crystal  symmetry  method  result
CrSCl  P3m1  LDA  conventional cell volume (Z = 1) 54.38 Å³
Ba2InGa2Sb4  C2/m  r2SCAN+rVV10  volume of the unit cell (Z = 2) 551.7 Å³
Cs2TeI  Cmcm  r2SCAN+rVV10  unit cell volume (16 atoms) 733.6 Å³
NiW3  Ibam  r²SCAN  unit cell volume 1396 Å³; number of atoms in the cell 96
NiRuGeSi  Pm  r²SCAN  volume of the unit cell 107.3 Å³; number of atoms in the cell 8
calcite-type VBO3  -  PBEsol  unit cell volume (hexagonal axes, 30 atoms) 265.4 Å³
Bi4Sr3I2  I4/mmm  r2SCAN+rVV10  unit cell volume 648.7 Å³; number of atoms in the cell 18; volume per atom 36.04 Å³
rock-salt CsBr  -  AM05  conventional cell volume (8 atoms) 394.7 Å³